Simulation summary

[hybrid DFT (HSE06)] tetragonal B2NAs (space group P-4m2), at a pressure of 5 GPa: theoretical lowest direct band-gap energy E_dir = 0.870 eV
[DFT (r2SCAN)] rhombohedral InAl(BO3)2 (space group R-3): ρ_calc = 4.73 g/cc, energy relative to competing phases = -7 meV/atom, E_coh per atom = 6.15 eV atom⁻¹
[r²SCAN + SOC] rhombohedral Mn4Co8Ga3Si (space group R-3m): spin-only magnetisation = 1.15 T
[DFT (r2SCAN)] MgZrPtZn (space group F-43m): plasma frequency ωp = 3.18 eV, √⟨v_F²⟩ = 3.58 ×10⁵ m/s, product of resistivity and mean free path = 20.7 ×10⁻¹⁶ Ω m²
[DFT-PBEsol] MoNbAl2 (space group P4/mmm): basal-plane resistivity scaling figure of merit (ρ0λ) = 7.271 10⁻¹⁶ Ω m², product of resistivity and electron mean free path along the c direction = 8.520 10⁻¹⁶ Ω m²
[DFT-PBEsol] cubic CaAgRhH6 (space group F-43m), Mn substituting for Rh (Mn_Rh), substituted fraction x = 1/4 (remark: doubtful: differences from other cells or methods may come from unequal k-meshes, smearings or other settings): highest spin moment of any atom = 1.585 μB
[DFT (r2SCAN)] orthorhombic Th2TiN4 (space group Cmce): mh* along a = 0.16 m₀, c-axis hole mass mh,c = 0.40 m₀, hole effective mass along [010] = 17 m₀
[HSE06+BSE] rhombohedral potassium niobium oxide (space group R-3): binding energy of the first direct exciton = 1.336 eV, lowest bright exciton energy = 4.464 eV, real part of the complex refractive index at 589 nm with excitonic effects = 2.071 [experimental value: KNbO3 (Amm2): refractive index = 2.2 (single crystal, at 633 nm)]
[r²SCAN+rVV10] C5H10CuO6 (space group P21): mh* along a = 1.6 m₀, hole effective mass along [010] = 47 m₀
[DFT (r2SCAN)] beta-gallia, Cl–Ge complex (Cl_O–Ge_Ga): energy of the lowest-lying structure found with net charge +2 and pair distance 3.53 Å, referenced to the closest pair = -0.32 eV, energy of the lowest-lying structure found with net charge +2 and pair distance 3.65 Å, referenced to the closest pair = -0.34 eV, energy of the lowest-lying structure found with net charge +2 and pair distance 4.4 Å, referenced to the closest pair = -0.42 eV
[DFT (r2SCAN)] monoclinic Y2Sc3Se6 (space group C2/m) (remark: metallic, and in good metals electrons carry most of the heat): ratio of bulk to shear moduli (K/G) = 1.55, vl = 5.04 km s⁻¹, shear-wave speed cs = 2.96 km s⁻¹, mean sound velocity vm = 3.28 km s⁻¹, Debye characteristic temperature = 341 K, amorphous limit of the lattice thermal conductivity = 0.74 W/(m·K)
[DFT (r2SCAN)] CaPtNpO6 (space group P-31c): hull distance = 33 meV/atom, E_coh per atom = 5.58 eV atom⁻¹, ρ_calc = 7.59 g/cc, formation enthalpy with spin-orbit coupling = -2.384 eV atom⁻¹